Compound	Space group	Case	Functional	Remark	Result	experiment
Na1 O4 V2	C2/c, no. 15	-	r2SCAN+U	-	elastic constant C11 105 GPa; elastic constant C12 26.6 GPa; elastic constant C13 42.3 GPa; elastic constant C22 251 GPa; elastic constant C23 83.8 GPa; elastic constant C33 260 GPa	-
Ba2 Cu1 Ge6 Pd1	Amm2, no. 38	-	r²SCAN	-	volume per atom 21.5 Å³ per atom	-
Br2 F4 Hf1 K2	C2/m, no. 12	-	DD-PBE0	-	calculated bandgap energy 8.87 eV	-
Gd1 Mn1 Si1	P4/nmm, no. 129	-	r²SCAN	-	shear modulus 59.6 GPa; Young's modulus E 143 GPa; transverse contraction ratio 0.20; theoretical density 6.74 g/cm^3; bulk modulus 79.5 GPa; universal elastic anisotropy index 0.12	-
Br6 Ir1 Mn1	P3̄1m, no. 162	-	r2SCAN+U+rVV10	-	mean Bader charge on manganese atoms 1.37 e; mean Bader charge on iridium atoms 0.74 e; mean Bader charge on bromine atoms -0.35 e	-
ordered MoSe₀.₅S₁.₅	P3m1, no. 156	v_{S} center, 1b position, fractional coordinates 1/3, 2/3, 0.88	r2SCAN+rVV10 with HSE06 band edges	-	zero-phonon line for hole capture in charge state -1 0.82 eV; relaxation energy for hole capture in charge state -1 0.08 eV; luminescence band maximum for radiative capture of a hole by the defect with charge -1 0.74 eV; emission bandwidth at 300 K for hole capture by a center of charge -1 0.15 eV	-
Sr2Ag4Zn3In	P-4m2	-	r²SCAN	-	imaginary part of the interband dielectric function at 0.5 eV 85; imaginary part of the interband dielectric function at 0.75 eV 55; imaginary part of the interband dielectric function at 1 eV 37; imaginary part of the interband dielectric function at 1.25 eV 30; imaginary part of the interband dielectric function at 1.5 eV 20; imaginary part of the interband dielectric function at 2 eV 9.0	-
Ga1 Hf4 Zn3	Pmm2, no. 25	-	r²SCAN	-	Ga 4p electron count per atom (filled states) 2.7; occupied Ga 4p band center relative to the Fermi level -2.78 eV	-
Ir5 Ta4 Zn1	P4/mmm, no. 123	neutral Zn_{Ta} center (site 2 of 2), supercell of 40 atoms	r²SCAN	-	mean radial displacement of the defect's first coordination shell (positive outward) -0.047 Å; greatest distance moved by any host atom 0.091 Å	-
Cd1 Ga2 Li8	R3̄m, no. 166	-	r²SCAN	-	volume-normalized absorption cross section of a small nanosphere in water (400–700 nm) 42 μm²/μm³; volume-normalized absorption cross section of a small nanosphere in water (700–1350 nm) 2.7 μm²/μm³	-
Sb3 Sc5	Pnma, no. 62	-	r²SCAN	-	elastic constant C11 127 GPa; elastic constant C12 51.1 GPa; elastic constant C13 43.8 GPa; elastic constant C22 147 GPa; elastic constant C23 52.3 GPa; elastic constant C33 135 GPa	-
TiNi4Zn	F-43m	-	r²SCAN	-	DOS at EF 0.67 per eV per atom	-
Cs2 H4 Pd1	P4₂/mnm, no. 136	+2.4% strain applied along the [001] axis	LDA	-	strain energy 0.498 meV per atom; σ_uniaxial (tensile > 0) 0.312 GPa	-
F2 Na2 O1 Zn1	Cmc2₁, no. 36	-	r²SCAN	-	E_form -2.33 eV/atom	-
Ba1 Ge1 Pt2 Sb1	P2₁/m, no. 11	-	r²SCAN	-	density of states at the Fermi level with spin-orbit coupling 0.43 per eV per atom	-
P1 S1 Sc1 Se3	P1̄, no. 2	v_{Se} center, 2i site at (0.12, 0.54, 0.79)	r2SCAN+rVV10 with HSE06 band edges	further charges may be stable	zero-phonon line energy E_ZPL for capture of an electron by the defect with charge +1 1.45 eV; Franck–Condon relaxation energy on electron trapping by the +1 charge state 0.58 eV; avg. phonon energy (e⁻ capture at q = +1) 33 meV; lower bound on the HR factor for electron capture at charge +1 17.7; classical barrier for electron capture by multiphonon emission at a center of charge +1 0.33 eV; PL peak position for radiative electron capture by the +1 charge state 0.88 eV	-
ordered InP₀.₁₂₅As₀.₈₇₅	R3m, no. 160	-	GGA-PBEsol	-	single-crystal elastic constant C33 104.7 GPa; single-crystal elastic constant C44 23.20 GPa; Poisson's ratio (Voigt–Reuss–Hill average) 0.298; empirical-model Hv 4.002 GPa	-
C₁₄H₁₄IN₃O₃S	P1̄, no. 2	-	r2SCAN+rVV10	-	effective hole mass along a direction 18° from the a axis 4.3 mₑ; mh* (21° from b*) 11 mₑ	-
Co3 Hf2 Sc2	R3̄m, no. 166	-	r²SCAN	-	first-neighbor distance r(Hf–Co) 2.60 Å; first-neighbor distance r(Sc–Co) 2.70 Å	-
amorphous DyN₀.₃₉O₀.₉₁ on top of 4H-SiC	-	-	r²SCAN	a learned potential made the glass	density of the insulating layer 8.134 g/cm^3; insulator's high-frequency relative permittivity ε∞ 4.630	-
S5 Th2	Pbcn, no. 60	v_{Th} center	r2SCAN with HSE06 band edges	further charges may be stable	zero-phonon line energy E_ZPL for capture of an electron by the defect with charge -1 1.81 eV; Franck–Condon relaxation energy on electron trapping by the -1 charge state 0.24 eV; PL peak position for radiative electron capture by the -1 charge state 1.57 eV; emission FWHM at 300 K for electron capture in charge state -1 0.26 eV	-
Al2 B2 O7 V1	R32, no. 155	-	r2SCAN+U	-	electron density-of-states effective mass 0.54 mₑ; conduction-band effective DOS at 300 K 1e+19 cm^-3; separation between the lowest conduction band and the next one of the same spin 0.37 eV; mh* 12 mₑ; density-of-states mass md* for holes 14 mₑ; valence-band effective DOS at 300 K 1.4e+21 cm^-3	-
Nb3 Ta2 V1	R3̄m, no. 166	-	HSE	-	E_form 0.02 eV/atom	-
Ag1 In1 La2 Ru1	P2₁/m, no. 11	-	r²SCAN	-	width of the hyperbolic frequency range 0.00 eV; average imaginary part of the interband relative permittivity (800–2500 nm) 40	-
Au2 Pd8 Se1	Imm2, no. 44	-	HSE	-	calculated bandgap energy 0.00 eV	-
S3 Sn2	C2/m, no. 12	-	rVV10	-	lattice constant a 6.837 Å; unit-cell edge length b 3.943 Å; lattice parameter c 9.185 Å; theoretical density 4.618 g/cm^3; mean distance to the closest neighbouring atom 2.705 Å; average nearest-neighbor distance around S (CN = 3) 2.734 Å	S3 Sn2 (ottemannite, Pnma): density = 4.87 g/cm³ (synthetic)
BaLaBiNiO6	P1	-	r2SCAN+U and HSE06	signs depend on the cell's orientation	piezoelectric stress coefficient e31 -0.21 C/m²; piezoelectric stress coefficient e32 0.17 C/m²; piezoelectric stress coefficient e33 -0.13 C/m²; piezoelectric stress coefficient e34 0.19 C/m²; piezoelectric stress coefficient e35 -0.28 C/m²; piezoelectric stress coefficient e36 -0.02 C/m²	-
trigonal Se	P3₁21, no. 152	+1.5% strain applied along the [112̄0] axis	MS2	-	conduction-band effective mass 0.24 mₑ	-
Mo3 Rh5	Amm2, no. 38	Mn_{Mo} center (site 3 of 3), sublattice concentration 1/12	r²SCAN	-	lattice constant a 4.371 Å; unit-cell edge length b 5.457 Å; lattice parameter c 9.533 Å; ⟨dNN⟩ (dopant site, 12-fold coordination) 2.725 Å; relative variation of the volume per atom -0.210 %	-
N1 Ti3 Zn1	Cmcm, no. 63	-	PBEsol+DMFT at 600 K with a fixed double counting	-	proportion of states on the magnetic ions at the poorer edge of the DMFT band gap, defined as 0 if the gap is absent or set by a broad band 0.00 %	-
F12 Rb2 Sr1 Zn3	R3̄m, no. 166	-	r²SCAN	-	unscreened plasma frequency 1.22 eV; rms Fermi velocity ⟨v_F²⟩^(1/2) 1.94 ×10⁵ m/s; product of resistivity and mean free path 66.3 ×10⁻¹⁶ Ω m²; lowest free-carrier plasma energy 0.24 eV; ħω_p (max) 1.49 eV; ρ × λ (best axis) 44.9 ×10⁻¹⁶ Ω m²	-
Cd3 Pb4 Se8 Sn1	Pm, no. 6	-	HSE	-	lattice constant a 8.444 Å; unit-cell edge length b 4.209 Å; lattice parameter c 12.13 Å	-